| compound | symmetry | case | method | result |
|---|---|---|---|---|
| Li2P2S6 | C2/m | - | HSE06 | calculated minimum direct band gap 3.22 eV |
| Ag2Nb2O3Se3 | R3 | - | SevenNet-l3i5 (machine-learned potential) | softest optical mode frequency at q = 0 (negative if unstable) -30.84 cm⁻¹ |
| KRbI2 | R-3m | - | the RPA on the volume (on PBEsol's orbitals) | V_RPA 45.99 Å³/atom |
| Al2SbP | P-4m2 | - | GW (G0W0@PBE) | calculated bandgap 1.14 eV |
| Cu3TeI | P213 | - | r2SCAN+rVV10 | D_calc 6.32 g/cm3; decomposition energy ΔE_d (compound minus competing phases) 151 meV atom⁻¹; cohesive energy of the solid 3.24 eV per atom |
| ScInN2 | P-4m2 | - | LDA | softest optical mode frequency at q = 0 (negative if unstable) 160.7 cm⁻¹ |
| GeTeO4 | Cmmm | on the lattice of SnTeO4 | GW (G0W0@PBE) | calculated smallest direct gap 1.608 eV |
| zinc germanium nitride | R-3m | -2.4% biaxial strain in the (0001) plane | PBEsol | perpendicular strain ε_⊥ along the (0001) normal 1.083 % |